Calculated properties

We ran optB88-vdW on Pd3RhCa4 in P4/mmm, No. 123 and found that its density of states within about 0.4 eV of the Fermi level is 0.410 states/eV per atom.
We ran r2SCAN+SOC on holes in ZrVO4F in C2/m (remark: The holes are so heavy that they may hop rather than move in bands, which the calculation assumes) and found that its Seebeck coefficient at 900 K (doping 1e+18 per cm³) is 812 μV/K, its Seebeck coefficient at 900 K (doping 1e+19 per cm³) is 614 μV/K, its Seebeck coefficient at 900 K (doping 1e+20 per cm³) is 415 μV/K and its Seebeck coefficient at 900 K (doping 1e+21 per cm³) is 212 μV/K.
When a (2 1 0)-oriented VTiF6 surface in Fm-3m, No. 225 (terminated by F (out of TiVF4) over a half-occupied layer of F, TiVF3 (out of TiVF4) and 2 F) is calculated with r2SCAN+U, the moment within spheres of topmost atoms (V) is 2.13 μB.
When a (0 1 1)-oriented WMnO4 surface in P2/c, No. 13 (terminated by O over Mn, from the bulk band edges) is calculated with r2SCAN+U, the surface ionization energy is 5.46 eV.
We ran hybrid DFT (HSE06) on PtNiSe4 in P2/m, No. 10 and found that its computed layer band gap is 0.76 eV.
When Ni5Fe in Pmmm, No. 47 (strained +1.12% in shear between [001] and [010]) is calculated with DFT (LDA), the density of states within about 0.2 eV of the Fermi level is 1.180 states/eV per atom, the spin polarisation near the Fermi level is -69.18 % and the largest spin moment on one atom is 2.633 μB.
We ran DFT (r2SCAN) on Fe3LaSi2 in P63/mmc, No. 194 and found that its interband ε2 (0.5 eV) is 57, its interband ε2 (0.75 eV) is 39, its interband ε2 (1 eV) is 31, its interband ε2 (1.25 eV) is 23, its interband ε2 (1.5 eV) is 21 and its interband ε2 (2 eV) is 17.
We ran DFT (r2SCAN) on Sn3Ga3Au4 in P3m1, No. 156 and found that its mean Bader charge (Au) is -0.92 e, its mean Bader charge (Ga) is 0.56 e and its mean Bader charge (Sn) is 0.67 e.
We ran hybrid DFT (HSE06) on SnTl2O3 in Pnma, No. 62 and found that its computed band gap is 1.76 eV.
When MgZr2Rh5B2 in P4/mbm is calculated with DFT (r2SCAN), the mean Bader basin volume (Mg) is 5.1 Å³, the mean Bader basin volume (Zr) is 12.7 Å³, the mean Bader basin volume (Rh) is 18.3 Å³ and the mean Bader basin volume (B) is 7.6 Å³.
We ran r2SCAN+rVV10 on FrAuS2 in Cmcm and found that its energy above hull is 39 meV/atom, its density is 5.27 g/cm³ and its formation energy with spin-orbit coupling is -0.647 eV/atom.
When a (1 0 0)-oriented Al2ZrSi surface in I4/mmm, No. 139 (d_slab = 5.7 Å) is calculated with DFT (r2SCAN), the mean distance to the nearest neighbour is 2.694 Å, the distance between the film's outermost nuclei is 3.839 Å and the shortest distance between two atoms is 2.638 Å.
We ran r2SCAN+rVV10 on F-43m CuBr(100) on P-4m2 InGaAs2(001) [zincblende (100)], fit 3 and found that its shortest distance across is 2.28 Å.
We ran DFT (r2SCAN) on AuPdY2 in P4/mmm, No. 123 and found that its states at the Fermi level is 0.67 per eV per atom.
When a (11-20)-oriented IrLa6O12 surface in R-3, No. 148 (terminated by La over O, from the bulk band edges) is calculated with hybrid DFT (HSE06), the surface electron affinity is 2.19 eV.
When Mg2In5Bi in Pbam is calculated with DFT (r2SCAN), the states at the Fermi level is 0.43 per eV per atom.
We ran DFT (r2SCAN) on a (1 0 2)-oriented ScGeSe surface in P4/nmm, No. 129 (terminated by Sc over Ge) and found that its outer atoms move out from slab middle (Sc) is -0.50 Å.
We ran r2SCAN+rVV10 on the (0001) surface of K2NaAs in P63/mmc and found that its surface ionization energy is 2.06 eV.
We ran PET-MAD-S 1.6+D3(BJ) (machine-learned potential) on Sc3Se2SF3 in R32 and found that its shear modulus (Hill average) is 45.34 GPa, its Young's modulus (Hill average) is 119.6 GPa, its elastic constant C11 is 195.0 GPa, its elastic constant C12 is 126.7 GPa, its elastic constant C13 is 44.76 GPa and its elastic constant C33 is 186.6 GPa.
We ran DFT (r2SCAN) on La4Pt3Sn in Pmm2 and found that its elastic constant (C11) is 106 GPa, its elastic constant (C12) is 67.3 GPa, its elastic constant (C13) is 60.4 GPa, its elastic constant (C22) is 102 GPa, its elastic constant (C23) is 69.8 GPa and its elastic constant (C33) is 105 GPa.
When a neutral Cd vacancy defect in BeCd3Se4 in P-43m, No. 215 is calculated with r2SCAN+rVV10, the change of the net moment by a vacancy is 0.00 μB.
When PdCr4V5 in P4/mmm, No. 123 is calculated with DFT (r2SCAN), the volume is 13.1 Å³ per atom.
We ran hybrid DFT (HSE06) on Co3Rh3WTi in P-4m2, No. 115 and found that its density of states within about 0.4 eV of the Fermi level is 0.367 states/eV per atom.
When PuTlGeO5 in P-1, No. 2 is calculated with DFT (r2SCAN), the electron density of states mass is 7.6 m_e, the effective density of conduction states at 300 K is 5.3e+20 per cm³, the distance to the next conduction band of its spin is 0.05 eV, the distance to the conduction bottom of the other spin is 0.58 eV, the hole mass is 9.9 m_e and the hole density of states mass is 8.3 m_e.
When Al4SrBa in Imm2, No. 44 is calculated with DFT (r2SCAN), the resistivity times mean free path along worst axis is 105 ×10⁻¹⁶ Ω m².
When a neutral Ga vacancy defect in GaRhTi6 in P4/mmm, No. 123 is calculated with DFT (r2SCAN), the change of the net moment by a vacancy is 2.62 μB.
We ran DFT (r2SCAN) on V3WMo8 in Immm and found that its mean Bader charge (V) is 0.72 e, its mean Bader charge (W) is -0.31 e and its mean Bader charge (Mo) is -0.23 e.
When a Ge-on-Dy antisite defect in AgDy3GeS7 in P63, No. 173 (growth conditions giving the lowest defect formation energy) is calculated with r2SCAN with HSE06 band edges (remark: further charges may be stable), the formation energy with Fermi level in mid gap is 0.71 eV.
When NbO5P in Pna21, No. 33 (300 K) is calculated with DFT (r2SCAN), the lattice thermal conductivity is 1.8 W/(m K), the isotopically pure lattice thermal conductivity is 1.8 W/(m K), the lattice thermal conductivity in 100 nm grains is 1.8 W/(m K), the lattice thermal diffusivity is 0.96 mm²/s and the isochoric heat capacity is 1.91 MJ/(m³ K).
When TiNaKBr6 in P312, No. 149 is calculated with r2SCAN+rVV10, the quadrupole coupling size (Na) is 0.607 MHz, the highest NQR line (Na) is 0.304 MHz, the field gradient Vzz (Ti) is -0.32 ×10²¹ V/m², the field gradient's asymmetry (Ti) is 0.00, the quadrupole coupling size (Ti) is 1.89 MHz and the highest NQR line (Ti) is 0.406 MHz.
We ran hybrid DFT (HSE06) on Al on Ga's site next to N on O's site in InGaZnO4 in P2/m (an ordered alloy) and found that its net spin moment (charge +2) is 1 μB, its net spin moment (charge 0) is 1 μB and its net spin moment (charge -1) is 0 μB.
When Ir2FeW in P4/mmm, No. 123 (with the lattice vectors of NbFeIr2) is calculated with mTASK, the computed band gap is 0.00 eV.